First-principles data

orthorhombic FeAlO3 was studied in r2SCAN+U, where its magnetic moment equals 0.00 μB per formula unit. Cs2K3Li3BaMgNi2As4S4 (P-1) was studied in DFT-r2SCAN, where its magnetic moment equals 0.00 μB per formula unit. Within SCAN, calcite-type VBO3 is found to have a magnetic moment of 2.0 μB per formula unit. Within vdW-DF2, CrAs3Se6S2 (C2/m, no. 12) (remark: another spin order may be lower) is found to have a magnetic moment of 1.68 μB per formula unit.